MgAgAs-type ErPtSb(100) slab, outermost layer Pt, subsurface ErSb / r2SCAN / work function φ: 3.8 eV
La3BiPO (P2_1/m) / r2SCAN+rVV10 / electronic density of states at the Fermi level N(EF): 0.43 per eV per atom
Y3Cu2Si4 (C2/m) / r2SCAN / real part of the relative permittivity at 633 nm: 3.1 / dielectric loss factor ε″ at 633 nm wavelength: 16
VNiZn (I4mm) / r2SCAN / V 3d PDOS at EF (states/eV/V atom): 1.30 / Ni 3d PDOS at EF (states/eV/Ni atom): 0.63 / Zn 3d PDOS at EF (states/eV/Zn atom): 0.020